We ran r2SCAN+U on MnSn(BO3)2 (R-3) and found that its valence-band separation Ev1 − Ev2 within the VBM spin channel is 0.05 eV. We ran r2SCAN+U on ZnCoO(PO₄) (P1̄) and found that its valence-band separation Ev1 − Ev2 within the VBM spin channel is 0.01 eV. We ran r2SCAN on K2Ni2NpS4 (C2/m) and found that its valence-band separation Ev1 − Ev2 within the VBM spin channel is 0.00 eV. When Tl₃CeBi₂S₆ (C2/m) is calculated with r2SCAN+rVV10, the valence-band separation Ev1 − Ev2 within the VBM spin channel is 1.13 eV and the separation of the valence-band edges of the two spin channels is 1.11 eV.